formula  symmetry  system  theory  NH3 adsorption energy using the regularized-restored SCAN (r²SCAN) functional [eV]
Zr2MoBN2  Cmcm  (010) surface, slab: large  r2SCAN  -1.05